compound & space group & theory & result \\
\hline
Cd1 O6 Sn2 Zn1 & R3 & DFT-PBE & volume of the conventional unit cell (hexagonal axes) 382.1 Å³; number of formula units Z 3 \\
Ag1 Cu2 Ni1 & R$\bar{3}$m & DFT-r2SCAN & volume of the conventional unit cell (hexagonal axes, Z = 3) 153.0 Å³ \\
As3 Ga2 In1 & P3m1 & DFT-r2SCAN & volume of the conventional unit cell (6 atoms) 147.9 Å³ \\
Cu3 Pd1 & Cmcm & DFT-r2SCAN & volume of the conventional unit cell 199.3 Å³; number of formula units Z 4 \\
WC-type MoP & - & DFT-PBEsol & volume of the conventional unit cell (Z = 1) 28.26 Å³ \\
Ti3WIn2 & P4/mmm & DFT-PBEsol & volume of the conventional unit cell 105.2 Å³; number of formula units Z 1 \\
Ga1 K1 O2 & I$\bar{4}$2d & DFT-r2SCAN & volume of the conventional unit cell (Z = 4) 241.1 Å³; volume per atom 15.07 Å³ \\
Fe1 Ga1 Ir1 O6 Sc1 & P31m & DFT-r2SCAN & volume of the conventional unit cell (30 atoms) 327.9 Å³ \\
Bi4 I1 Ir1 Te1 & C2/m & r²SCAN+D4 & volume of the conventional unit cell (Z = 4) 959.8 Å³ \\
Al1 N3 O1 Si2 & P6$_{3}$/m & DFT-r2SCAN & volume of the conventional unit cell (Z = 6) 449.4 Å³ \\
Na1 O1 Rb1 & R$\bar{3}$m & DFT-HSE06 & volume of the conventional unit cell (hexagonal axes) 417.6 Å³; number of formula units Z 6 \\
Bi1 Ca1 Cu1 & P4/nmm & DFT-PBEsol & volume of the conventional unit cell (Z = 2) 141.7 Å³ \\
AuCd-type MoPt & - & PET-OMat (a learned potential that was trained on PBE), at its own relaxed structure and not DFT's & volume of the conventional unit cell (Z = 2) 61.44 Å³ \\
Cd2 Se1 Te1 & P3m1 & bond-order (force field) & volume of the conventional unit cell 122.7 Å³; number of formula units Z 1 \\
RbInBiH & P3m1 & DFT (LDA) & volume of the conventional unit cell 113.5 Å³; number of atoms in the cell 4 \\
Hf1 Ir1 Mg1 Rh1 & F$\bar{4}$3m & DFT-HSE06 & volume of the conventional unit cell (Z = 4) 253.6 Å³ \\
B1 Hf1 Pt2 & P6$_{2}$22 & DFT-r2SCAN & volume of the conventional unit cell 181.7 Å³; number of atoms in the cell 12 \\
TaNbO5 & P21/m & DFT-PBEsol & volume of the conventional unit cell 192.9 Å³; number of atoms in the cell 14 \\
Fe5 Si4 W1 & P4/mmm & DFT-PBEsol & volume of the conventional unit cell 106.7 Å³; number of atoms in the cell 10 \\
WAu5Pd2 & Fmmm & MACE-MPA-0 (machine-learned potential) & volume of the conventional unit cell 548.9 Å³; number of formula units Z 4 \\
ScMg5Cu3 & C222 & DFT-r2SCAN & volume of the conventional unit cell 652.0 Å³; number of formula units Z 4; volume per atom 18.11 Å³ \\
C2 Si1 Ta1 & P3m1 & SevenNet-l3i5 (machine-learned potential) & volume of the conventional unit cell (4 atoms) 49.80 Å³ \\
Bi2 Cs2 Hg1 Rb2 & R$\bar{3}$m & SevenNet-0 (machine-learned potential) & volume of the conventional unit cell (hexagonal axes, Z = 3) 1246 Å³; volume per atom 59.36 Å³ \\
Sn7 Zn3 & P$\bar{1}$ & DFT-r2SCAN & volume of the conventional unit cell (Z = 2) 576.2 Å³; volume per atom 28.81 Å³ \\
NaNbSi$_{2}$O$_{7}$·3H$_{2}$O & P1 & DFT-r2SCAN & volume of the conventional unit cell 393.2 Å³; number of formula units Z 2 \\
full-Heusler Sr$_{2}$AuBi & - & PBEsol+D3 & volume of the conventional unit cell (Z = 4) 476.9 Å³ \\
Ni2SeS & P-6m2 & DFT-PBE & volume of the conventional unit cell 57.83 Å³; number of formula units Z 1 \\
Ag2 Ba1 S2 & P$\bar{3}$m1 & DFT-r2SCAN & volume of the conventional unit cell (Z = 1) 120.5 Å³ \\
ordered Mg$_{0.25}$Cd$_{0.25}$Zn$_{0.5}$S & P3m1 & PET-MAD-S 1.6 (machine-learned potential) & volume of the conventional unit cell (8 atoms) 174.0 Å³; volume per atom 21.75 Å³ \\
B1 KI & - & PET-OMAD-S (machine-learned potential) & volume of the conventional unit cell 343.9 Å³; number of formula units Z 4 \\
Au3 Ga1 Sb2 & P$\bar{6}$2m & r²SCAN+rVV10 & volume of the conventional unit cell (12 atoms) 262.3 Å³; volume per atom 21.86 Å³ \\
ordered Sn$_{0.75}$Si$_{0.25}$C & P$\bar{4}$3m & DFT-r2SCAN & volume of the conventional unit cell 115.4 Å³; number of atoms in the cell 8 \\